Simulation summary

Crystal, System, Theory, Remark, (0/+) donor level above the valence band [eV], (0/+) donor level below the conduction band [eV]
2H-WS2, Ni_i, HSE06, further charges may be stable, 0.45, 1.14